Calculated properties

crystal & space group & system & functional & remark & surface energy [J/m2] \\
\hline
In2SiPo & I-42d & (102) slab & r2SCAN+rVV10 & - & 0.63 \\
TlAgS & Pbca & (102) slab & DFT (r2SCAN) & - & 0.24 \\
GaPSe2S2 & C2 & (10-1) slab & DFT (r2SCAN) & - & 0.34 \\
VMo7 & P4/mmm & (211) slab & DFT (r2SCAN) & - & 3.37 \\
LaNiCuSi2 & P4/nmm & (100) slab, 6.1 Å thick film & PET-OMat-S (machine-learned potential) & - & 1.32 \\
PtFeO2 & R-3m & (11-20) slab, 8.3 Å thick film & WC & doubtful: it includes the strain energy of another functional's geometry & 1.36 \\
Fe2GeO5 & P-1 & (010) slab & DFT (r2SCAN) & - & 0.80 \\
Zn3O(SO4)2 & P2_1/m & (10-2) slab & r2SCAN+rVV10 & - & 0.63 \\
K2MoO3S & C2/m & (20-1) slab, K termination above KOS & DFT (r2SCAN) & - & 0.17 \\
Co4B6O13 & I-43m & (110) surface, ending in half a plane of B over 2 O & r2SCAN+U & - & 1.38 \\
BiThTe & P4/nmm & (101) slab & r2SCAN+rVV10 & - & 0.80 \\
Ru5Si3 & Pbam & (110) slab & DFT (r2SCAN) & - & 2.34 \\